r²SCAN run on Na2Ba4Tc2O11 (space group Amm2) finished: magnetisation μ0M = 0.080 T
r²SCAN run on iron palladium (FePd) (space group No. 129) finished: magnetisation μ0M = 1.44 T, spin polarisation at the Fermi level = -61 % [experiment: FePd (P4/mmm): saturation magnetisation 1.382 T]
r²SCAN run on intermetallic Sr3Rh4Zn2 (space group No. 12) finished: magnetisation μ0M = 0.021 T, spin polarisation at the Fermi level = -37 %
r²SCAN run on Ca10Si6F (space group No. 121) finished: magnetisation μ0M = 0.026 T, spin polarisation at the Fermi level = -72 %
r²SCAN run on ordered La2Mg0.5Zn0.5 (space group No. 123) finished: magnetisation μ0M = 0.10 T, spin polarisation at the Fermi level = 18 %
r²SCAN run on intermetallic CoRuRh2 (space group No. 123) finished: magnetisation μ0M = 0.58 T, spin polarisation at the Fermi level = -34 %
r²SCAN run on Mn4TiS8 (space group R-3m) finished: magnetisation μ0M = 0.29 T, spin polarisation at the Fermi level = 99 %
r2SCAN+U+rVV10 run on cesium thallium tungsten bromide (CsTlWBr6) (space group No. 163) finished: magnetisation μ0M = 0.066 T